Compound; Symmetry; Functional; Total magnetic moment per formula unit [μB]
K2YCrSe4; P2/m; r2SCAN+rVV10; 0.00
Bi2ZnCoO6; R3; r2SCAN+U; 0.00